SnIr2Te2Se [P21] was studied in r2SCAN+rVV10, where its unit cell volume (Z = 2) equals 254.0 Å³.

Pd3InBiSe2 [R-3m] was studied in DFT-PBE, where its cell volume V (hexagonal axes, Z = 3) equals 454.0 Å³.

Within DFT-HSE06, MoAl2Cu [Pmmm] is found to have a volume of the conventional unit cell (4 atoms) of 56.89 Å³.

tetragonal KHF2 was studied in r2SCAN+D3, where its volume of the unit cell (Z = 4) equals 208.3 Å³.

Within DFT-PBEsol, Nb3MoV8 [P-4m2] is found to have a unit cell volume of 174.1 Å³ and a number of atoms in the cell of 12.

wurtzite BeTe was studied in GFN1-xTB (tight binding), where its unit cell volume equals 85.67 Å³, its number of formula units Z equals 2 and its volume per atom equals 21.42 Å³.

Within PBE+D3(BJ), CdHgTe2 [R3m] is found to have a cell volume (hexagonal axes, 12 atoms) of 420.5 Å³ and a volume per atom of 35.04 Å³.

Within DFT-r2SCAN, Na2HgSiO4 [I-42m] is found to have a cell volume (Z = 2) of 220.8 Å³.

Within SOGGA11, V4C2PS [P-6m2] is found to have a cell volume of 92.68 Å³, a number of formula units Z of 1 and a volume per atom of 11.58 Å³.

ScHf3O [Pm-3m] was studied in DFT-r2SCAN, where its unit-cell volume equals 91.80 Å³ and its number of atoms in the cell equals 5.

Mo2Al3 [C2/m] was studied in HISS, where its cell volume V (10 atoms) equals 148.5 Å³.

Within DFT-PBEsol, ilmenite-type NaNbO3 [R-3] is found to have a cell volume V (hexagonal axes, Z = 6) of 382.5 Å³.